First-principles data

compound; symmetry; method; result
RbTiTe2; C2/c; r2SCAN+rVV10; electron effective mass along c 0.55 m_e
MgV2O2(PO4)2; P1; r2SCAN+U; "effective mass of electrons at an angle of 5° to the crystallographic c axis 2.2 m_e; conduction-band effective mass 19° off the bc-plane normal 14 m_e; electron mass 20° off the [1−10] direction 36 m_e"
Na3Ba2B6O12F; P63/m; r2SCAN; "electron mass m* in the basal (ab) plane 0.67 m_e; electron effective mass along c 0.39 m_e"
PaF4; P-421c; r2SCAN; "electron mass m* in the basal (ab) plane 24 m_e; electron effective mass along c 7.3 m_e"
YScOSe2; P4/nmm; r2SCAN; electron mass m* in the basal (ab) plane 0.28 m_e
BaCuCrS3; Cmcm; r2SCAN; "electron effective mass along c 0.36 m_e; conduction-band effective mass along a 2.2 m_e; electron effective mass m_e* along the b direction 13 m_e"
K2Cr2SnO6; C2/m; r2SCAN+U; "electron effective mass at 17° from the a axis 1.8 m_e; electron effective mass m_e* along the b direction 2.3 m_e; effective mass of electrons at an angle of 17° to the normal of the ab plane 4.8 m_e"
K2AmP4O12; I-4; r2SCAN; "electron mass m* in the basal (ab) plane 0.50 m_e; electron effective mass along c 0.54 m_e"